Calculations on an ordered In0.2Ga0.2Al0.6As(010) slab (Cm, monoclinic) (8.1 Å film) with hybrid DFT (HSE06) yield an E_surf of 0.70 J/m^2.
Calculations on Al2ZnAgLa (I-4m2, tetragonal) with DFT (r2SCAN) yield a compression modulus of 79 GPa.
Calculations on FeNaP (P4/nmm, tetragonal) (at 4.5 GPa) with PBEsol+DMFT yield a largest lasting magnetic moment of any d shell in the paramagnetic regime of 0.218 μB, a largest equal-time local magnetic moment of any d shell of 1.700 μB and a quasiparticle mass renormalization of 1.373.
Calculations on Sn6Co4La (I-42m, tetragonal) with DFT (r2SCAN) yield a magnitude of the Co spin magnetic moment with spin-orbit coupling of 0.66 μB and a total spin magnetization with SOC of 2.22 μB per formula unit.